First-principles data

Compound	Symmetry	Method	Result
MgGa8	I4/mmm	r2SCAN	Fermi-level DOS projected onto Ga 4s orbitals (per eV per Ga atom) 0.12; Fermi-level DOS projected onto Ga 4p orbitals (per eV per Ga atom) 0.25
intermetallic CrFeRh14	P4/mmm	r2SCAN	Fermi-level DOS projected onto Cr 3d orbitals (per eV per Cr atom) 0.96; Fermi-level DOS projected onto Fe 3d orbitals (per eV per Fe atom) 0.50; Fermi-level DOS projected onto Rh 4d orbitals (per eV per Rh atom) 1.10
SrLaPd2Sb2	P-3m1	r2SCAN+rVV10	Fermi-level DOS projected onto Sr 4d orbitals (per eV per Sr atom) 0.13; Fermi-level DOS projected onto La 5d orbitals (per eV per La atom) 0.25; Fermi-level DOS projected onto La 4f orbitals (per eV per La atom) 0.045; Fermi-level DOS projected onto Pd 4d orbitals (per eV per Pd atom) 0.19; Fermi-level DOS projected onto Sb 5s orbitals (per eV per Sb atom) 0.011; Fermi-level DOS projected onto Sb 5p orbitals (per eV per Sb atom) 0.31
intermetallic Sr3Pd2Cu4	C2/m	r2SCAN	Fermi-level DOS projected onto Sr 4d orbitals (per eV per Sr atom) 0.39; Fermi-level DOS projected onto Pd 4d orbitals (per eV per Pd atom) 0.18; Fermi-level DOS projected onto Cu 3d orbitals (per eV per Cu atom) 0.094
intermetallic Co2HfIn	Fm-3m	r2SCAN	Fermi-level DOS projected onto Co 3d orbitals (per eV per Co atom) 0.27; Fermi-level DOS projected onto Hf 5d orbitals (per eV per Hf atom) 0.25; Fermi-level DOS projected onto In 5s orbitals (per eV per In atom) 0.008; Fermi-level DOS projected onto In 5p orbitals (per eV per In atom) 0.15
intermetallic Sc6MgFe2	Immm	r2SCAN	Fermi-level DOS projected onto Sc 3d orbitals (per eV per Sc atom) 1.08; Fermi-level DOS projected onto Fe 3d orbitals (per eV per Fe atom) 0.59
CaYRhPt	P4mm	r2SCAN	Fermi-level DOS projected onto Ca 3d orbitals (per eV per Ca atom) 0.12; Fermi-level DOS projected onto Y 4d orbitals (per eV per Y atom) 0.35; Fermi-level DOS projected onto Rh 4d orbitals (per eV per Rh atom) 0.26; Fermi-level DOS projected onto Pt 5d orbitals (per eV per Pt atom) 0.11
Y2Pd3Si5	Ibam	r2SCAN	Fermi-level DOS projected onto Y 4d orbitals (per eV per Y atom) 0.33; Fermi-level DOS projected onto Pd 4d orbitals (per eV per Pd atom) 0.13; Fermi-level DOS projected onto Si 3p orbitals (per eV per Si atom) 0.19